Simulation summary

r2SCAN+rVV10 run on C2H10Br2N4OS2 (P2/c) finished: elastic stiffness constant C46 = -0.6 GPa
r2SCAN run on AgIn2 (Fm-3m) finished: reflectance at a wavelength of 450 nm = 86 %, reflectance at a wavelength of 550 nm = 86 %, reflectance at a wavelength of 633 nm = 85 %, reflectance at a wavelength of 650 nm = 84 %
r2SCAN+U run on CrF5Yb (C2/c) finished: EFG tensor eigenvalue Vzz for Cr = -2.83 ×10²¹ V/m², (Vxx − Vyy)/Vzz at the Cr site = 0.41, abs(CQ) for Cr = 10.3 MHz, Cr NQR frequency ν_NQR (highest line) = 5.27 MHz
r2SCAN+U+rVV10 run on Br6CuPuRb (C2/c) finished: Cu atomic magnetic moment μ(Cu) = -0.21 μB, Pu atomic magnetic moment μ(Pu) = 4.30 μB
r2SCAN run on CoRhPt2 (Cmmm) finished: EFG tensor eigenvalue Vzz for Co = -2.17 ×10²¹ V/m², (Vxx − Vyy)/Vzz at the Co site = 0.92, abs(CQ) for Co = 22.0 MHz, Co NQR frequency ν_NQR (highest line) = 4.29 MHz, EFG tensor eigenvalue Vzz for Rh = 1.76 ×10²¹ V/m², (Vxx − Vyy)/Vzz at the Rh site = 0.77
PBEsol run on InGaAl6Sb8 (Cm) finished: effective mass of electrons = 0.09 m_0
r2SCAN run on monoclinic HfO2 (P21/c), substitutional lanthanum on the hafnium site next to substitutional tin on the hafnium site (LaHf–SnHf) finished: E(0/−1) - E_VBM = 0.38 eV, E(−1/−3) - E_VBM = 3.98 eV
HSE06 run on CrCu2Li2Te4 (C2/m) finished: computed band-gap energy = 0.00 eV
revTPSS run on LaCoGe (P4/nmm) (remark: the magnetic order is undecided) finished: largest local moment = 0.53 μB, saturation magnetization = 0.08 T, modulus of the electron spin polarization P(EF) = 14 %, energy of the lowest non-ferromagnetic order relative to the ferromagnetic state = 1 meV per magnetic atom
r2SCAN run on Ta6GeSb (Pm-3) finished: magnetic moment per atom = 0.00 Bohr magnetons per atom
HSE06+SOC run on ordered MgTe0.5S0.5 (I-42d), mobile holes (h⁺) finished: peak thermoelectric power factor per relaxation time at 300 K = 12 ×10¹⁰ W/(m K² s), peak thermoelectric power factor per relaxation time at 600 K = 22 ×10¹⁰ W/(m K² s), peak thermoelectric power factor per relaxation time at 900 K = 26 ×10¹⁰ W/(m K² s)
HSE06 run on Ba3O9TaTi2 (P-3m1) finished: computed energy gap for one spin direction = 3.99 eV
BEEF-vdW run on BInPSb (P3m1) (remark: doubtful: the gap is so narrow that the bands may be inverted) finished: harmonic average of the effective mass of holes over crystal directions = 0.119 m_0
r2SCAN run on Au4Ba8Sr (C2/m) finished: product of resistivity and electron mean free path along the least favourable axis = 55.2 ×10⁻¹⁶ Ω m², degree of spin polarization of the current = -6 %
r2SCAN run on Al3Pt2Sr4 (C2/m) finished: elastic stiffness constant C46 = -9.1 GPa
r2SCAN+U run on CaCrF5 (P212121) finished: computed band-gap energy = 3.51 eV
r2SCAN+U shifted to the HSE06 gap run on Mg2ScUO6 (R3) finished: refractive index for 589 nm light polarised normal to the c axis = 2.01, c-axis refractive index at 589 nm = 2.00
r2SCAN run on Fe2Ru4GaAl (P4/mmm) finished: magnetic moment per atom = 0.00 Bohr magnetons per atom
HSE06 run on Cu4S7SeSn2Zn2 (Cc), dopants on mutually distant sites finished: minimum Se–Se separation = 5.572 angstrom
r2SCAN run on Al2S2Se2Zn (C2) finished: EFG tensor eigenvalue Vzz for Zn = -1.08 ×10²¹ V/m², (Vxx − Vyy)/Vzz at the Zn site = 0.94, abs(CQ) for Zn = 3.20 MHz, Zn NQR frequency ν_NQR (highest line) = 0.855 MHz, EFG tensor eigenvalue Vzz for Se = -15.1 ×10²¹ V/m², (Vxx − Vyy)/Vzz at the Se site = 0.24
r2SCAN run on amorphous Fe57B25P18 (remark: a learned potential made the glass) finished: specific mass = 6.46 g/cc
r2SCAN+rVV10 run on ErLi4Tb3Te8 (R-3m) finished: electron mass m* in the basal (ab) plane = 0.38 m_0, electron effective mass along c = 0.51 m_0
PBEsol run on InTi2C (R3m) (remark: without LO-TO splitting) finished: top zone-centre optical mode = 652 cm-1
r2SCAN run on CrMnV6 (Amm2) finished: bulk modulus B = 97 GPa